[r2SCAN+rVV10] orthorhombic Sc3Mg2 (space group #63): volume of the unit cell (20 atoms) = 469.4 Å³
[r²SCAN] tetragonal KHI2 (space group #140): volume of the unit cell = 559.6 Å³, number of formula units Z = 4
[SevenNet-l3i5 (machine-learned potential)] orthorhombic NbVNi8 (space group #47): unit cell volume (10 atoms) = 117.3 Å³
[PBEsol] GeSiO4 (space group Imm2): volume of the conventional unit cell = 455.7 Å³, number of formula units Z = 4
[r2SCAN+rVV10] monoclinic K2LiUSe4 (space group #10): unit cell volume (8 atoms) = 220.4 Å³
[r²SCAN] rhombohedral Pd3Pb2S2 (space group #166): unit-cell volume (hexagonal axes, Z = 3) = 437.2 Å³, volume per atom = 20.82 Å³
[PBEsol] rhombohedral Cd4Be3S6Se (space group #160): unit cell volume (hexagonal axes, Z = 3) = 858.8 Å³
[r²SCAN] nickeline (NiAs): volume of the conventional unit cell = 56.27 Å³, number of atoms in the cell = 4
[r²SCAN] orthorhombic Ta2RhPt (space group #65): unit cell volume = 127.3 Å³, number of formula units Z = 2
[r²SCAN] tetragonal GdAu2 (space group #139): cell volume = 128.4 Å³, number of formula units Z = 2
[PET-MAD-S 1.6 (machine-learned potential)] orthorhombic Ca2PbSn5 (space group #47): unit cell volume = 217.2 Å³, number of formula units Z = 1
[MS2] triclinic Cs2In2(Te4O10)(TeO3)2 (space group #2): unit-cell volume (26 atoms) = 479.7 Å³
[PET-OMat-S (machine-learned potential)] cubic KLiGeCl6 (space group #216): unit cell volume = 943.8 Å³, number of atoms in the cell = 36
[HSE06] tetragonal Ta8Pb (space group #139): unit-cell volume = 337.1 Å³, number of formula units Z = 2
[r2SCAN+rVV10] monoclinic Ag2HgSiTe2Se2 (space group #5): unit cell volume (16 atoms) = 441.9 Å³
[PBEsol] Li2CdSiSe2Te2 (space group Fmm2): cell volume = 846.2 Å³, number of formula units Z = 4
[r²SCAN] monoclinic FeNiPt (space group #9): unit cell volume = 154.1 Å³, number of atoms in the cell = 12, volume per atom = 12.84 Å³
[SevenNet-0+D3(BJ) (machine-learned potential)] rhombohedral Ba2BiTaO6: cell volume V (hexagonal axes, Z = 3) = 478.7 Å³
[PBEsol] rhombohedral perovskite KNbO3: volume of the conventional unit cell (hexagonal axes, 15 atoms) = 192.5 Å³
[PBEsol] monoclinic ZrNbN2 (space group #12): volume of the conventional unit cell (16 atoms) = 177.1 Å³
[r2SCAN+rVV10] monoclinic LiAgSiS3 (space group #14): unit-cell volume (Z = 4) = 499.9 Å³
[r2SCAN+rVV10] tetragonal CdSnO2 (space group #129): cell volume (8 atoms) = 126.0 Å³
[PBEsol] ZnSnSeO6 (space group P312): cell volume (9 atoms) = 99.38 Å³
[PBE] monoclinic Ta3V2Ru5 (space group #10): unit cell volume = 151.7 Å³, number of formula units Z = 1